Calculated properties

- KCaPrCl₆ [P-31c]: HSE06 hybrid DFT (remark: 4f levels left out) calculated minimum direct band gap 6.44 eV